Calculated properties

When 2H-TaS2 is calculated with rev-vdW-DF2, the volume of the conventional unit cell (Z = 2) is 117.3 Å³ and the volume per atom is 19.55 Å³.
We ran PBEsol on SbOBr [P4/nmm] and found that its volume of the conventional unit cell is 120.7 Å³ and its number of atoms in the cell is 6.